DFT results

At the r2SCAN level, intermetallic CaScGa2Al2 (P-3m1) shows an electric field gradient V_zz at Ca of -0.41 ×10²¹ V/m², an EFG asymmetry parameter η at the Ca site of 0.00, an absolute value of eQV_zz/h at the calcium nucleus of 0.401 MHz, a highest pure quadrupole resonance frequency of calcium of 0.086 MHz, an electric field gradient V_zz at Sc of -0.46 ×10²¹ V/m² and an EFG asymmetry parameter η at the Sc site of 0.00. At the r2SCAN level, AuCu3-type TmPt3 shows a distance between the nearest thulium and platinum atoms of 2.87 Å. At the r2SCAN level, the lead chromium protactinium oxide PbCrPa2O8 (Cmmm) shows a cell volume per atom of 14.2 Å³ per atom. According to HSE06+D3(BJ), ZrSnSSe3 (Cm) has a cell volume per atom of 23.6 Å³ per atom. At the r2SCAN+rVV10 level, the yttrium ruthenium telluride Y6RuTe5 (C2/m) shows a N(E_F) of 0.39 per eV per atom. At the r2SCAN+U level, TiNb2O4 (P1) shows a largest atom-resolved magnetic moment of 1.07 μ_B and a magnetisation μ_0M of 0.00 T. At the Boltzmann equation in the hybrid HSE06 level, the manganese gallium oxide MnGa2O4 (Imma) shows a wave-like tunneling fraction of κ_L at 300 K from the Boltzmann transport equation with HSE06 of 2.97 % and an avg. phonon linewidth/frequency (300 K, BTE, HSE06) of 2.03 %. According to r2SCAN, L12 TiPt3 (Pm-3m) has a N(E_F) of 0.25 per eV per atom. At the PBEsol level, intermetallic Zr6PdBi2 (P-62m) shows a C33 of 165.7 GPa, a C44 of 71.10 GPa, a Poisson's ratio (Hill) of 0.285, a longitudinal wave velocity of the polycrystalline aggregate of 4.662 km/s, an aggregate shear-wave velocity V_S of 2.555 km/s and an elastic-constant Debye temperature T_D of 302.3 K. According to HSE06, silicon on the oxygen site in LaAlO3 glass (remark: this method missed its lab check; a learned potential made the glass; often inside a band) has a site-to-site standard deviation of the vertical transition level (0 → -1) relative to the valence band maximum of 0.10 eV. According to r2SCAN+rVV10, C18H13Cl2N3OS (P-1) has an electron effective mass in a direction tilted 6 degrees from the a axis of 4.2 mₑ, a m_e* (20° from [011]) of 36 mₑ and a m_e* (27° from [11−1]) of 45 mₑ. According to r2SCAN, Sc11Ge10 (I4/mmm) has an average QTAIM charge of Sc of 1.50 e and an average QTAIM charge of Ge of -1.65 e. According to r2SCAN+U+rVV10, O1-NiO2 has a rate of change of the band gap with pressure of -73.6 meV/GPa, a calculated bandgap volume deformation potential α_V of 3.17 eV, a calculated a_V (lowest direct gap) of 2.56 eV and a hydrostatic bulk modulus of 43.1 GPa. According to r2SCAN+rVV10, ordered PbS0.75Se0.25Te (P3m1) has an E_f of -0.09 eV atom⁻¹. At the DD-RSH-CAM level, an oxygen vacancy in dolomite-type BaTi(BO3)2 (remark: further charges may be stable; The perfect crystal gains by a distortion that a defect or a carrier set off in another calculation, so it is probably unstable at 0 K, and these numbers are for the undistorted form) shows a double donor level (+2/+1) above E_v of 3.81 eV. At the PBEsol level, Ti5MoCN5 (P3m1) shows a C33 of 506.8 GPa, a C44 of 219.6 GPa, a Poisson's ratio (Hill) of 0.249, a longitudinal wave velocity of the polycrystalline aggregate of 9.496 km/s, an aggregate shear-wave velocity V_S of 5.492 km/s and an elastic-constant Debye temperature T_D of 857.8 K. At the r2SCAN level, intermetallic RuIrGaAl (Pmmm) shows a N(E_F) including spin-orbit coupling of 0.33 per eV per atom. According to r2SCAN with HSE06 band edges, interstitial F in B-Ta2O5 (C2/c) has an unpaired-spin count for q = +3 of 2, an unpaired-spin count for q = +2 of 1 and an unpaired-spin count for q = -1 of 0.00. At the r2SCAN level, intermetallic La2Ag3Al5 (Ibam) shows an unscreened Drude plasma frequency ħω_p of 3.76 eV, a minimum unscreened plasma energy over polarizations of 3.42 eV, a lowest plasmon frequency of 12.56 eV, a total solar absorptance of an opaque surface of 42 %, a visible transmittance T_vis at a film thickness of 10 nm of 25 % and an energy width ΔE of the hyperbolic window of 0.00 eV. According to r2SCAN with HSE06 band edges, F vacancy in SrCuSeF (P4/nmm) (in the growth that favours it most) has a formation energy ΔE_f with the Fermi level at the center of the bandgap of 2.05 eV. According to r2SCAN+rVV10, La4PTe2Se (P2/m) has a Te 5s-band center vs. E_F (occupied states) of -11.95 eV, a tellurium 5p occupation number per atom of 4.4, a Te 5p-band center vs. E_F (occupied states) of -3.63 eV, a selenium 4p occupation number per atom of 4.4 and a Se 4p-band center vs. E_F (occupied states) of -4.41 eV. According to HSE06+SOC, conduction electrons in BaMgTe2O7 (Ama2) has a maximum PF/τ at 300 K of 8.8 ×10¹⁰ W/(m K² s), a maximum PF/τ at 600 K of 17 ×10¹⁰ W/(m K² s) and a maximum PF/τ at 900 K of 24 ×10¹⁰ W/(m K² s). At the r2SCAN level, intermetallic Sr3Mg2Ag4 (C2/m) shows an electric field gradient V_zz at Mg of -0.37 ×10²¹ V/m², an EFG asymmetry parameter η at the Mg site of 0.84, an absolute value of eQV_zz/h at the magnesium nucleus of 1.78 MHz and a highest pure quadrupole resonance frequency of magnesium of 0.482 MHz. According to r2SCAN, Ag6MgF8 (R-3) has a static dielectric constant κ of 11.3. At the r2SCAN level, the (0001) surface plane of cobalt nickel silicide CoNi2Si6 (P-3m1) (remark: on (0001), O next to Si, H to Ni and Si) shows a r2SCAN dissociative adsorption energy of H2O (adjacent fragments) of -0.91 eV. At the r2SCAN level, ordered Hf0.2Zr0.8C (I4/mmm) shows a temperature coefficient of resistance (TCR) at 300 K of 0.50 % per K, an electrical resistivity at 77 K of 1.0 micro-ohm cm, a 8 nm wire resistivity at 300 K along the best of three axes of 45 micro-ohm cm, a current-weighted average electron MFP ⟨ℓ⟩ at 300 K of 20 nm, a Drude scattering time τ at 300 K of 26 fs and a Wiedemann–Franz estimate of κ_e at T = 300 K of 39 W/m·K. According to r2SCAN, intermetallic Ti3Pd4 (R-3) has a mean Bader atomic volume of titanium of 10.0 Å³ and a mean Bader atomic volume of palladium of 19.7 Å³. According to PBEsol, CsKTeF6 (P312) has an onset of the high-absorption region (α ≥ 10/μm) of 4.301 eV, a R at 589 nm of 5.590 %, a n at 589 nm of 1.619, a k at 589 nm of 0.000, a n at 193 nm of 1.637 and a k at 193 nm of 0.001. At the r2SCAN level, the gallium tantalum oxide GaTaO4 (C2/m) shows a u_rms(O) along a at 298 K of 0.091 Å, a u_rms(O) along b at 298 K of 0.086 Å and an rms displacement of O along c at 298 K of 0.083 Å. At the r2SCAN level, cubic perovskite CsCaF3 shows a per-axis rms displacement of Cs atoms from equilibrium at 0 K of 0.045 Å, a per-axis rms displacement of Ca atoms from equilibrium at 0 K of 0.046 Å and a per-axis rms displacement of F atoms from equilibrium at 0 K of 0.073 Å. According to PBEsol, intermetallic Sc3TiZn4 (P4/mmm) has a lowest Γ-point phonon frequency excluding acoustic modes (imaginary reported as negative) of 86.27 cm^-1, a 300 K lattice-scattering resistivity in the basal plane of 40.42 micro-ohm cm, a phonon-limited resistivity along the c axis at 300 K of 87.92 micro-ohm cm and an electronic mean free path ℓ at 300 K of 3.171 nm. According to r2SCAN, scheelite-type ZrSiO4 has a Fröhlich α_h of 3.64, a large-polaron binding energy E_p (holes) of 319.8 meV, a high-frequency relative permittivity used in polaron modelling of 4.23, a total (electronic + ionic) dielectric constant used for polaron modeling of 14.9 and an average LO phonon energy of 84 meV.